Computed values

crystal	symmetry	system	method	remark	result
Ga2Pt3La	P6/mmm	-	r²SCAN	-	energy above the hull (EAH) 0.0 meV per atom; atomization energy per atom 5.45 eV atom⁻¹; Fermi-level density of states 0.31 per eV per atom; bare electronic specific heat coefficient γ 4.32 mJ/(mol K²); ρ_calc 13.06 g cm⁻³; formation enthalpy with spin-orbit coupling -0.988 eV atom⁻¹
PtPdSr	Imma	-	r²SCAN	-	energy above the hull (EAH) 0.0 meV per atom; atomization energy per atom 4.67 eV atom⁻¹; Fermi-level density of states 0.52 per eV per atom; bare electronic specific heat coefficient γ 3.69 mJ/(mol K²); ρ_calc 10.75 g cm⁻³; formation enthalpy with spin-orbit coupling -0.791 eV atom⁻¹
CsCd4As3	R-3m	-	r²SCAN+rVV10	-	energy above the hull (EAH) 16 meV per atom; atomization energy per atom 2.25 eV atom⁻¹; Fermi-level density of states 0.013 per eV per atom; bare electronic specific heat coefficient γ 0.24 mJ/(mol K²); ρ_calc 6.05 g cm⁻³
amorphous Fe64B26Ta10	-	-	r²SCAN	a learned potential made the glass	vibrational entropy at 300 K 2.98 k_B per atom; energy of zero-point motion 51.4 meV per atom
Cu3BS4	I-42m	-	r²SCAN, harmonic, at constant volume	-	r2SCAN harmonic phonon heat capacity at 298 K 168.8 J/(mol K)
KBS2 (potassium metathioborate)	R-3c	-	r²SCAN	-	50 K vibrational entropy 18.8 J/(mol K); 100 K vibrational entropy 46.8 J/(mol K); 200 K vibrational entropy 88.4 J/(mol K); 298 K vibrational entropy 118.4 J/(mol K); 600 K vibrational entropy 178.8 J/(mol K); 1000 K vibrational entropy 227.6 J/(mol K)
Bi4ZnAg3Ba2	P-4m2	-	r²SCAN+rVV10	-	energy above the hull (EAH) 33 meV per atom; atomization energy per atom 3.05 eV atom⁻¹; Fermi-level density of states 0.15 per eV per atom; bare electronic specific heat coefficient γ 3.6 mJ/(mol K²); ρ_calc 8.68 g cm⁻³; formation enthalpy with spin-orbit coupling -0.451 eV atom⁻¹
Zn2MgAgSe4	I-42m	-	r²SCAN+rVV10	-	energy above the hull (EAH) 116 meV per atom; atomization energy per atom 3.09 eV atom⁻¹; Fermi-level density of states 0.61 per eV per atom; bare electronic specific heat coefficient γ 11.52 mJ/(mol K²); ρ_calc 5.00 g cm⁻³
CrPO2	P2/c	-	r²SCAN+U	-	energy above the hull (EAH) 444 meV per atom; Fermi-level density of states 0.12 per eV per atom; bare electronic specific heat coefficient γ 1.12 mJ/(mol K²); ρ_calc 4.28 g cm⁻³
Au3Ni3Mo2	Pmmn	-	PBEsol+DMFT	-	linear specific heat coefficient γ 42.192 mJ/(mol K²)
Pt5Rh2Mo2	C2/m	-	r²SCAN	-	energy above the hull (EAH) 21 meV per atom; atomization energy per atom 5.89 eV atom⁻¹; Fermi-level density of states 0.84 per eV per atom; bare electronic specific heat coefficient γ 17.73 mJ/(mol K²); ρ_calc 17.06 g cm⁻³; formation enthalpy with spin-orbit coupling -0.269 eV atom⁻¹
Zr3AlO	Cmcm	-	r²SCAN	-	energy above the hull (EAH) 3 meV per atom; atomization energy per atom 6.12 eV atom⁻¹; Fermi-level density of states 0.48 per eV per atom; bare electronic specific heat coefficient γ 5.70 mJ/(mol K²); ρ_calc 6.10 g cm⁻³
beta-chromium heminitride (Cr2N)	P-31m	-2.4% uniaxial strain along [0001], other dimensions held	PBEsol+DMFT	-	linear specific heat coefficient γ 11.064 mJ/(mol K²)
LaAsS	Pnma	-	r²SCAN	-	energy above the hull (EAH) 0.0 meV per atom; atomization energy per atom 5.15 eV atom⁻¹; Fermi-level density of states 0.002 per eV per atom; bare electronic specific heat coefficient γ 0.015 mJ/(mol K²); ρ_calc 5.66 g cm⁻³
MnTaS4	C2/m	-	r²SCAN+rVV10	-	energy above the hull (EAH) 26 meV per atom; atomization energy per atom 5.00 eV atom⁻¹; Fermi-level density of states 0.29 per eV per atom; bare electronic specific heat coefficient γ 4.14 mJ/(mol K²); ρ_calc 5.14 g cm⁻³; formation enthalpy with spin-orbit coupling -0.984 eV atom⁻¹
BeBa2P2	Ibam	-	r²SCAN+rVV10	-	50 K vibrational entropy 23.0 J/(mol K); 100 K vibrational entropy 61.0 J/(mol K); 200 K vibrational entropy 121.5 J/(mol K); 298 K vibrational entropy 164.5 J/(mol K); 600 K vibrational entropy 247.0 J/(mol K); 1000 K vibrational entropy 310.0 J/(mol K)